Computed values

AgCsO8Se2 (No. 12) / DFT-r2SCAN / ΔE_hull: 31 meV/atom / atomisation energy per atom: 3.39 eV/atom / crystal density: 4.31 g/cm³
PdCl3 (C2/c) / DFT-r2SCAN / ΔE_hull: 0.0 meV/atom / atomisation energy per atom: 2.59 eV/atom / crystal density: 3.82 g/cm³
I3MnRb (No. 2) / r2SCAN+U+rVV10 / ΔE_hull: 43 meV/atom / crystal density: 3.97 g/cm³ / energy of formation including the spin-orbit interaction: -1.139 eV/atom
Bi2N2Se3 (No. 2) / r2SCAN+rVV10 / ΔE_hull: 103 meV/atom / atomisation energy per atom: 3.48 eV/atom / crystal density: 5.80 g/cm³ / energy of formation including the spin-orbit interaction: -0.153 eV/atom
BiO5VZn (No. 14) / DFT-r2SCAN / ΔE_hull: 11 meV/atom / atomisation energy per atom: 4.81 eV/atom / crystal density: 6.03 g/cm³ / energy of formation including the spin-orbit interaction: -1.928 eV/atom
CoNa4O8Rh3 (No. 166) / r2SCAN+U / ΔE_hull: 7 meV/atom / crystal density: 5.87 g/cm³
BaS3Ti (No. 62) / DFT-r2SCAN / ΔE_hull: 54 meV/atom / atomisation energy per atom: 5.01 eV/atom / crystal density: 4.17 g/cm³
Mn3Fe2Ge3O12 (Ia-3d) / r2SCAN+U / ΔE_hull: 16 meV/atom / crystal density: 5.14 g/cm³
CsF5Te (No. 62) / DFT-r2SCAN / ΔE_hull: 0.0 meV/atom / atomisation energy per atom: 3.64 eV/atom / crystal density: 4.21 g/cm³ / energy of formation including the spin-orbit interaction: -2.577 eV/atom [measured: density = 4.12 g/cm³ (orthorhombic, single crystal, measured density)]
AgCo2F12 (No. 2) / r2SCAN+U+rVV10 / ΔE_hull: 49 meV/atom / crystal density: 4.16 g/cm³
FeO3S (No. 62) / r2SCAN+U / ΔE_hull: 105 meV/atom / crystal density: 3.99 g/cm³
CsNbO3 (No. 14) / DFT-r2SCAN / ΔE_hull: 0.0 meV/atom / atomisation energy per atom: 5.86 eV/atom / crystal density: 4.79 g/cm³
RbFeSe2 (C2/c) / r2SCAN+rVV10 / ΔE_hull: 0.0 meV/atom / atomisation energy per atom: 3.72 eV/atom / crystal density: 4.28 g/cm³
BiBr6HRb2 (No. 8) / r2SCAN+rVV10 / ΔE_hull: 23 meV/atom / atomisation energy per atom: 2.74 eV/atom / crystal density: 4.36 g/cm³ / energy of formation including the spin-orbit interaction: -1.164 eV/atom
I6KNa2Pu (No. 146) / r2SCAN+rVV10 / ΔE_hull: 36 meV/atom / atomisation energy per atom: 3.03 eV/atom / crystal density: 4.40 g/cm³ / energy of formation including the spin-orbit interaction: -1.445 eV/atom
O12Sm5V2 (No. 12) / r2SCAN+U (remark: 4f levels left out) / ΔE_hull: 20 meV/atom / crystal density: 6.75 g/cm³ / non-4f contribution to the total magnetic moment: 0.00 μB per formula unit
NaO5PTi (No. 14) / DFT-r2SCAN / ΔE_hull: 0.0 meV/atom / atomisation energy per atom: 5.73 eV/atom / crystal density: 3.35 g/cm³
O3OsRb (No. 194) / DFT-r2SCAN / ΔE_hull: 28 meV/atom / atomisation energy per atom: 4.87 eV/atom / crystal density: 6.43 g/cm³ / energy of formation including the spin-orbit interaction: -1.388 eV/atom
SnO (P212121) / DFT-r2SCAN / ΔE_hull: 111 meV/atom / atomisation energy per atom: 4.34 eV/atom / crystal density: 5.69 g/cm³ / energy of formation including the spin-orbit interaction: -1.279 eV/atom [measured: SnO (P4/nmm): cohesive energy = 833 kJ/mol (heats of formation), density = 6.45 g/cm³ (given as specific gravity), formation enthalpy = -1.47 eV/atom (291 K)]
NaMo3O8 (C2/m) / r2SCAN+U / ΔE_hull: 19 meV/atom / crystal density: 3.98 g/cm³
CuK2NiO4 (No. 43) / r2SCAN+U / ΔE_hull: 134 meV/atom / crystal density: 2.80 g/cm³
TlNpMoO6 (P-31c) / r2SCAN+U / ΔE_hull: 153 meV/atom / crystal density: 6.74 g/cm³
BaSrAg2Se2F2 (P4mm) / DFT-r2SCAN / ΔE_hull: 7 meV/atom / atomisation energy per atom: 4.31 eV/atom / crystal density: 6.19 g/cm³
Li6NpO6Rb (No. 166) / DFT-r2SCAN / ΔE_hull: 0.0 meV/atom / atomisation energy per atom: 4.65 eV/atom / crystal density: 4.94 g/cm³ / energy of formation including the spin-orbit interaction: -2.407 eV/atom
Ag2PS4Sb (No. 8) / DFT-r2SCAN / ΔE_hull: 71 meV/atom / atomisation energy per atom: 3.13 eV/atom / crystal density: 4.43 g/cm³ / energy of formation including the spin-orbit interaction: -0.190 eV/atom
F6PbPu (No. 166) / DFT-r2SCAN / ΔE_hull: 74 meV/atom / atomisation energy per atom: 4.74 eV/atom / crystal density: 4.81 g/cm³ / energy of formation including the spin-orbit interaction: -3.293 eV/atom
Pb2AuI7 (P-1) / r2SCAN+rVV10 / ΔE_hull: 0.0 meV/atom / atomisation energy per atom: 2.48 eV/atom / crystal density: 6.48 g/cm³ / energy of formation including the spin-orbit interaction: -0.405 eV/atom
Ag2SeS3 (Cc) / DFT-r2SCAN / ΔE_hull: 71 meV/atom / atomisation energy per atom: 2.87 eV/atom / crystal density: 4.81 g/cm³
MnF2 (Pbcn) / r2SCAN+U / ΔE_hull: 0.0 meV/atom / crystal density: 3.99 g/cm³ [measured: density = 3.99 g/cm³ (orthorhombic high-pressure phase (II), X-ray density, X-ray diffraction)]
RbK3Zn4Br12 (R32) / r2SCAN+rVV10 / ΔE_hull: 126 meV/atom / atomisation energy per atom: 2.71 eV/atom / crystal density: 2.92 g/cm³
As2Rb2Sn (No. 72) / r2SCAN+rVV10 / ΔE_hull: 0.0 meV/atom / atomisation energy per atom: 2.80 eV/atom / crystal density: 4.07 g/cm³ / energy of formation including the spin-orbit interaction: -0.545 eV/atom
BaO7Si2V (No. 87) / r2SCAN+U / ΔE_hull: 10 meV/atom / crystal density: 4.14 g/cm³ [measured: BaO7Si2V (suzukiite): density = 4 g/cm³]